According to r²SCAN, triclinic Pd8Au2S in #2 has a ⟨V_Bader⟩(Pd) of 15.6 Å3, a ⟨V_Bader⟩(Au) of 18.2 Å3 and a ⟨V_Bader⟩(S) of 11.6 Å3.
At the r²SCAN+rVV10 level, monoclinic Ba6Bi3As in #14 shows a ⟨V_Bader⟩(Ba) of 35.3 Å3, a ⟨V_Bader⟩(Bi) of 69.7 Å3 and a ⟨V_Bader⟩(As) of 49.8 Å3.
At the r²SCAN level, La2Fe5B4 in Fmmm shows a ⟨V_Bader⟩(La) of 19.3 Å3, a ⟨V_Bader⟩(Fe) of 11.9 Å3 and a ⟨V_Bader⟩(B) of 10.8 Å3.
According to r²SCAN+rVV10, La5Zn2O2 in Ima2 has a ⟨V_Bader⟩(La) of 26.5 Å3, a ⟨V_Bader⟩(Zn) of 36.4 Å3 and a ⟨V_Bader⟩(O) of 14.2 Å3.
At the r²SCAN+rVV10 level, C9H8N2O in P-1 shows a ⟨V_Bader⟩(C) of 9.5 Å3, a ⟨V_Bader⟩(H) of 5.8 Å3, a ⟨V_Bader⟩(O) of 18.3 Å3 and a ⟨V_Bader⟩(N) of 14.6 Å3.
At the r²SCAN+rVV10 level, triclinic C8H8Cl2N4 in #2 shows a ⟨V_Bader⟩(C) of 7.6 Å3, a ⟨V_Bader⟩(H) of 6.3 Å3, a ⟨V_Bader⟩(N) of 14.9 Å3 and a ⟨V_Bader⟩(Cl) of 28.1 Å3.
At the r²SCAN+rVV10 level, monoclinic Rb2LaBiTe4 in #10 shows a ⟨V_Bader⟩(Rb) of 30.2 Å3, a ⟨V_Bader⟩(La) of 23.8 Å3, a ⟨V_Bader⟩(Bi) of 27.2 Å3 and a ⟨V_Bader⟩(Te) of 51.0 Å3.
At the r²SCAN level, hexagonal Co7Ge4 in #187 shows a ⟨V_Bader⟩(Co) of 11.2 Å3 and a ⟨V_Bader⟩(Ge) of 14.1 Å3.
At the r²SCAN level, orthorhombic WAl6 in #63 shows a ⟨V_Bader⟩(W) of 41.1 Å3 and a ⟨V_Bader⟩(Al) of 12.7 Å3.
According to r²SCAN, CaNiAl6 in P4/mmm has a ⟨V_Bader⟩(Ca) of 14.5 Å3 and a ⟨V_Bader⟩(Ni) of 28.8 Å3.
At the r²SCAN level, Mo4InGaC2 in P-6m2 shows a ⟨V_Bader⟩(Mo) of 14.2 Å3, a ⟨V_Bader⟩(In) of 19.9 Å3, a ⟨V_Bader⟩(Ga) of 16.3 Å3 and a ⟨V_Bader⟩(C) of 9.3 Å3.
At the r²SCAN+rVV10 level, monoclinic C12H6Br4O4S in #15 shows a ⟨V_Bader⟩(C) of 9.7 Å3, a ⟨V_Bader⟩(H) of 4.9 Å3, a ⟨V_Bader⟩(O) of 17.0 Å3, a ⟨V_Bader⟩(S) of 6.9 Å3 and a ⟨V_Bader⟩(Br) of 35.2 Å3.
At the r²SCAN+rVV10 level, La5YSe6 in C2/m shows a ⟨V_Bader⟩(La) of 23.4 Å3, a ⟨V_Bader⟩(Y) of 16.5 Å3 and a ⟨V_Bader⟩(Se) of 32.4 Å3.
According to r²SCAN, orthorhombic Mn5Ru3 in #65 has a ⟨V_Bader⟩(Mn) of 11.3 Å3 and a ⟨V_Bader⟩(Ru) of 17.2 Å3.
At the r²SCAN level, orthorhombic La2RhPt7P in #38 shows a ⟨V_Bader⟩(La) of 19.8 Å3, a ⟨V_Bader⟩(Rh) of 19.6 Å3, a ⟨V_Bader⟩(Pt) of 18.6 Å3 and a ⟨V_Bader⟩(P) of 13.4 Å3.
At the r²SCAN level, tetragonal TaRh2Zn in #139 shows a ⟨V_Bader⟩(Ta) of 12.7 Å3, a ⟨V_Bader⟩(Rh) of 17.0 Å3 and a ⟨V_Bader⟩(Zn) of 11.3 Å3.